Compound & Space group & Theory & Result \\
\hline
Na2HgGeS4 & I-4, No. 82 & HSE & theoretical VBM–CBM gap 2.94 eV \\
SrAu3Sc4O12 & Im-3, No. 204 & r²SCAN & μ_0M_s 0.048 T; spin polarisation P(EF) -79 % \\